First-principles data

With r2SCAN + SOC, we obtain for tetragonal Fe₆Ge₂N (P4/mmm) a local orbital moment on N for spin quantisation along the a axis of 0.000 μ_B.
Calculations on monoclinic Mn₂Pd₂PtAu₂ (C2/m) with r2SCAN + SOC yield a m_orb(Au) for M ∥ b of 0.011 μ_B.
Calculations on VNiGe (P63/mmc) with r2SCAN + SOC yield a local orbital moment on V for spin quantisation along the a axis of -0.015 μ_B.
With r2SCAN + SOC, we obtain for monoclinic Sc₃Zr₂Fe₂ (C2/m) a m_orb(Zr) for M ∥ b of -0.005 μ_B.